Simulation summary

When glassy Al<sub>2</sub>O<sub>3</sub>-TeO<sub>2</sub> (molar ratio 88.7:11.3) is calculated with r2SCAN+rVV10 (remark: a learned potential made the glass), the density is 3.442 g/cm3, the elastic modulus is 157.813 GPa, the mean number of nearest neighbours around a cation is 4.588, the mean bond distance is 1.823 angstrom and the formation energy is -3.073 eV per atom.